Formula & Symmetry & Method & Result \\
\hline
NbV$_2$C & #63 & SevenNet-l3i5 (machine-learned potential) & cell volume (Z = 4) 187.1 Å³ \\
ScPt$_2$Zn$_2$ & #123 & GGA-PBEsol & cell volume (Z = 1) 82.26 Å³ \\
TiWC & #156 & GGA-PBE & cell volume 37.91 Å³; number of atoms in the cell 3 \\
CsSnVO4 & P63mc & r2SCAN+rVV10 & cell volume (14 atoms) 309.1 Å³ \\
In$_3$P$_2$As & #156 & GGA-PBEsol & cell volume (6 atoms) 157.9 Å³; volume per atom 26.31 Å³ \\
TmPdH$_3$ & #221 & r²SCAN & cell volume 48.75 Å³; number of formula units Z 1 \\
Zr5Sn3N & P63/mcm & r²SCAN & cell volume 357.7 Å³; number of atoms in the cell 18 \\
As$_2$O$_2$Se & #139 & r²SCAN & cell volume 142.4 Å³; number of atoms in the cell 10 \\
GeC & #12 & r2SCAN+rVV10 & cell volume 1616 Å³; number of formula units Z 48; volume per atom 16.83 Å³ \\
Ga$_2$CS & #156 & PET-OMAD-S (machine-learned potential) & cell volume 63.24 Å³; number of formula units Z 1 \\
SnPbSi$_2$O$_8$ & #12 & DFT-LDA & cell volume 242.2 Å³; number of atoms in the cell 24; volume per atom 10.09 Å³ \\
Ni$_2$RhCu & #123 & r²SCAN & cell volume (Z = 1) 46.80 Å³ \\